Computed values

crystal & symmetry & theory & result \\
\hline
Fr$_{2}$AgCl$_{5}$ & I4mm & r2SCAN+SOC & SOC-induced valence-band spin splitting 7 meV; spin-splitting parameter α of the valence band 0.10 eV Å; conduction-band spin splitting 0.00 meV \\
Fr$_{2}$TlLaI$_{6}$ & Fm-3m & r2SCAN+SOC & SOC-induced valence-band spin splitting 0.00 meV; spin-splitting parameter α of the valence band 0.00 eV Å; conduction-band spin splitting 0.00 meV; spin-splitting parameter α of the conduction band 0.00 eV Å \\
Ca$_{3}$GeSe$_{4}$ & Pmm2 & r2SCAN+SOC & SOC-induced valence-band spin splitting 73 meV; spin-splitting parameter α of the valence band 0.73 eV Å; conduction-band spin splitting 72 meV; spin-splitting parameter α of the conduction band 0.75 eV Å \\
C14H9ClN4O2 & P21 & r2SCAN+SOC & SOC-induced valence-band spin splitting 0.00 meV; conduction-band spin splitting 0.00 meV \\
K$_{3}$TlF$_{4}$ & I4/mmm & r2SCAN+SOC & SOC-induced valence-band spin splitting 0.00 meV; spin-splitting parameter α of the valence band 0.00 eV Å; conduction-band spin splitting 0.00 meV; spin-splitting parameter α of the conduction band 0.00 eV Å \\
ScSeS & P-1 & r2SCAN+SOC & SOC-induced valence-band spin splitting 0.00 meV; spin-splitting parameter α of the valence band 0.00 eV Å; conduction-band spin splitting 0.00 meV; spin-splitting parameter α of the conduction band 0.00 eV Å \\
CsHg(NO$_{3}$)Cl$_{2}$ & P6$_{3}$/mmc & r2SCAN+SOC & SOC-induced valence-band spin splitting 0.00 meV; spin-splitting parameter α of the valence band 0.00 eV Å; conduction-band spin splitting 0.00 meV; spin-splitting parameter α of the conduction band 0.00 eV Å \\
Cs2Be2AsP & Cm & r2SCAN+SOC & SOC-induced valence-band spin splitting 2 meV; spin-splitting parameter α of the valence band 0.07 eV Å; conduction-band spin splitting 1 meV \\
arsenopyrite-type FeAsSe & - & r2SCAN+SOC & SOC-induced valence-band spin splitting 0.00 meV; spin-splitting parameter α of the valence band 0.00 eV Å; conduction-band spin splitting 0.00 meV; spin-splitting parameter α of the conduction band 0.00 eV Å \\
SrYCuSe3 & P21/m & r2SCAN+SOC & SOC-induced valence-band spin splitting 0.00 meV; spin-splitting parameter α of the valence band 0.00 eV Å; conduction-band spin splitting 0.00 meV; spin-splitting parameter α of the conduction band 0.00 eV Å \\
PbBi$_{2}$F$_{8}$ & C2/m & r2SCAN+SOC & SOC-induced valence-band spin splitting 0.00 meV; spin-splitting parameter α of the valence band 0.00 eV Å; conduction-band spin splitting 0.00 meV; spin-splitting parameter α of the conduction band 0.00 eV Å \\
SrGeWO$_{6}$ & P312 & r2SCAN+SOC & SOC-induced valence-band spin splitting 31 meV; conduction-band spin splitting 0.00 meV; spin-splitting parameter α of the conduction band 0.09 eV Å \\
C$_{4}$H$_{9}$B$_{5}$La$_{2}$O$_{15}$ & Cc & r2SCAN+SOC & SOC-induced valence-band spin splitting 5 meV; conduction-band spin splitting 9 meV \\
Fr$_{2}$InGaI$_{6}$ & Fm-3m & r2SCAN+SOC & SOC-induced valence-band spin splitting 0.00 meV; spin-splitting parameter α of the valence band 0.00 eV Å; conduction-band spin splitting 0.00 meV; spin-splitting parameter α of the conduction band 0.00 eV Å \\
SrSnO$_{2}$ & Pmmn & r2SCAN+SOC & SOC-induced valence-band spin splitting 0.00 meV; spin-splitting parameter α of the valence band 0.00 eV Å; conduction-band spin splitting 0.00 meV; spin-splitting parameter α of the conduction band 0.00 eV Å \\
Ba2Zn2B6O13 & P-1 & r2SCAN+SOC & SOC-induced valence-band spin splitting 0.00 meV; spin-splitting parameter α of the valence band 0.00 eV Å; conduction-band spin splitting 0.00 meV; spin-splitting parameter α of the conduction band 0.00 eV Å \\
SrAlSiH & P3m1 & r2SCAN+SOC & SOC-induced valence-band spin splitting 8 meV; spin-splitting parameter α of the valence band 0.15 eV Å; conduction-band spin splitting 3 meV; spin-splitting parameter α of the conduction band 0.08 eV Å \\
Ga$_{2}$GeO$_{4}$ & Ama2 & r2SCAN+SOC & SOC-induced valence-band spin splitting 0.00 meV; conduction-band spin splitting 24 meV \\
raspite-type PbWO$_{4}$ & - & r2SCAN+SOC & SOC-induced valence-band spin splitting 0.00 meV; spin-splitting parameter α of the valence band 0.00 eV Å; conduction-band spin splitting 0.00 meV; spin-splitting parameter α of the conduction band 0.00 eV Å \\
NH$_{4}$ZrSnF$_{7}$ & Pmna & r2SCAN+SOC & SOC-induced valence-band spin splitting 0.00 meV; spin-splitting parameter α of the valence band 0.00 eV Å; conduction-band spin splitting 0.00 meV; spin-splitting parameter α of the conduction band 0.00 eV Å \\
Cs$_{7}$O$_{2}$Br$_{3}$ & I4/mmm & r2SCAN+SOC & SOC-induced valence-band spin splitting 0.00 meV; spin-splitting parameter α of the valence band 0.00 eV Å; conduction-band spin splitting 0.00 meV; spin-splitting parameter α of the conduction band 0.00 eV Å \\
K$_{2}$PbMgO$_{4}$ & P2/m & r2SCAN+SOC & SOC-induced valence-band spin splitting 0.00 meV; spin-splitting parameter α of the valence band 0.00 eV Å; conduction-band spin splitting 0.00 meV; spin-splitting parameter α of the conduction band 0.00 eV Å \\
NaGeP & R3m & r2SCAN+SOC & SOC-induced valence-band spin splitting 3 meV; conduction-band spin splitting 17 meV \\
AgZnGaSe$_{3}$ & Cm & r2SCAN+SOC & SOC-induced valence-band spin splitting 0.00 meV; conduction-band spin splitting 0.00 meV; spin-splitting parameter α of the conduction band 0.14 eV Å \\
Rb$_{2}$ZrBr$_{4}$F$_{2}$ & C2/m & r2SCAN+SOC & SOC-induced valence-band spin splitting 0.00 meV; spin-splitting parameter α of the valence band 0.00 eV Å; conduction-band spin splitting 0.00 meV; spin-splitting parameter α of the conduction band 0.00 eV Å \\
K$_{2}$GaB$_{5}$O$_{10}$·4H$_{2}$O & C222$_{1}$ & r2SCAN+SOC & SOC-induced valence-band spin splitting 0.00 meV; conduction-band spin splitting 0.00 meV \\
Na2Rh2GeO6 & C2/m & r2SCAN+SOC & SOC-induced valence-band spin splitting 0.00 meV; spin-splitting parameter α of the valence band 0.00 eV Å; conduction-band spin splitting 0.00 meV; spin-splitting parameter α of the conduction band 0.00 eV Å \\
Ca$_{2}$(AsO$_{4}$)Cl & Pbcm & r2SCAN+SOC & SOC-induced valence-band spin splitting 0.00 meV; spin-splitting parameter α of the valence band 0.00 eV Å; conduction-band spin splitting 0.00 meV; spin-splitting parameter α of the conduction band 0.00 eV Å \\
K$_{2}$PdAs$_{2}$ & Cmcm & r2SCAN+SOC & SOC-induced valence-band spin splitting 0.00 meV; spin-splitting parameter α of the valence band 0.00 eV Å; conduction-band spin splitting 0.00 meV; spin-splitting parameter α of the conduction band 0.00 eV Å \\
KInSbH & R3m & r2SCAN+SOC & SOC-induced valence-band spin splitting 0.00 meV; conduction-band spin splitting 0.00 meV; spin-splitting parameter α of the conduction band 0.37 eV Å \\
NiC$_{2}$N$_{2}$H$_{4}$S$_{4}$ & P2$_{1}$/c & r2SCAN+SOC & SOC-induced valence-band spin splitting 0.00 meV; spin-splitting parameter α of the valence band 0.00 eV Å; conduction-band spin splitting 0.00 meV; spin-splitting parameter α of the conduction band 0.00 eV Å \\
C$_{10}$H$_{10}$Cl$_{2}$N$_{2}$S$_{2}$Zn & C2/c & r2SCAN+SOC & SOC-induced valence-band spin splitting 0.00 meV; spin-splitting parameter α of the valence band 0.00 eV Å; conduction-band spin splitting 0.00 meV; spin-splitting parameter α of the conduction band 0.00 eV Å \\